InCoTi2 [P-1, No. 2] | GGA-PBEsol | unit cell volume 130.4 Å³ | number of atoms in the cell 8
ScGeS [P4/nmm, No. 129] | r2SCAN+SOC | cell volume V 109.0 Å³ | number of atoms in the cell 6 | volume per atom 18.17 Å³
FeCdMg2O4 [P4/mmm, No. 123] | SevenNet-l3i5 (machine-learned potential) | unit cell volume 98.09 Å³ | number of atoms in the cell 8
GaZn2Ru4Ge [P4/mmm, No. 123] | SevenNet-l3i5 (machine-learned potential) | conventional cell volume 111.6 Å³ | number of atoms in the cell 8